| Crystal | Symmetry | System | Functional | Result |
|---|---|---|---|---|
| C6H4N2Se | P21/c | under an applied pressure of 1.5 GPa | r2SCAN+D3(BJ) | frequency of the lowest Γ-point optical mode (negative values denote imaginary frequencies) 36.78 cm-1 |
| ZnAg2Ca3 | Cmmm | - | PBEsol | frequency of the lowest Γ-point optical mode (negative values denote imaginary frequencies) 36.16 cm-1; EPC constant λ 0.401; mean free path of electrons at 300 K 7.277 nm |
| PdHfGe2 | P4/mmm | - | N12 | frequency of the lowest Γ-point optical mode (negative values denote imaginary frequencies) 75.57 cm-1 |
| Pb2Li2S3 | C2/m | - | HSE06 | frequency of the lowest Γ-point optical mode (negative values denote imaginary frequencies) 42.33 cm-1 |
| Be4Se3O | P-43m | -1% uniaxial deformation along [110] | LDA | frequency of the lowest Γ-point optical mode (negative values denote imaginary frequencies) 145.8 cm-1; orientationally averaged electronic relative permittivity εr,∞ 6.183; long-wavelength refractive index n∞ averaged over polarisation directions 2.487 |
| Ga5N2AsSb2 | R3m | - | PET-OMat-S (machine-learned potential) | frequency of the lowest Γ-point optical mode (negative values denote imaginary frequencies) 29.81 cm-1 |
| RhBa2 | P-3m1 | - | r2SCAN | frequency of the lowest Γ-point optical mode (negative values denote imaginary frequencies) 37.61 cm-1; phonon-induced electrical resistivity parallel to the basal plane at 300 K 52.68 μΩ·cm; phonon resistivity ρph parallel to c at T = 300 K 47.10 μΩ·cm; EPC constant λ 0.359; mean free path of electrons at 300 K 5.513 nm |
| zinc-blende CdSe | - | ε_biax = -2% in the (110) plane | r2SCAN | frequency of the lowest Γ-point optical mode (negative values denote imaginary frequencies) 166.7 cm-1 |